According to Boltzmann equation in r2SCAN+rVV10, with Sn's mass set to 72.6, CdIn$_{2}$SnAs$_{4}$ (I$\bar{4}$2m) (temperature: 300, mass of: Sn, mass: 72.6) has an average phonon linewidth-to-frequency ratio at 300 K from the r2SCAN Boltzmann transport equation with the mass of one element modified of 1.26 %, a share of κ$_{lat}$ due to interband phonon tunnelling at 300 K (r2SCAN, Boltzmann equation, mass substitution on one element) of 0.79 %, a four-phonon scattering fraction for heat-carrying modes at 300 K from the Boltzmann transport equation with r2SCAN and an altered atomic mass for one element of 18.9 % and a Λ$_{50}$ at 300 K (phonon BTE, r2SCAN, mass of one element changed) of 345.6 nm.